FrBrCl (C2/m), at 3 GPa
functional: DFT-PBEsol
remark: without LO-TO splitting
highest-frequency Γ mode without LO–TO splitting: 263 1/cm

α-Sr2CuB2O6
functional: DFT-r2SCAN
remark: without LO-TO splitting
highest-frequency Γ mode without LO–TO splitting: 1321 1/cm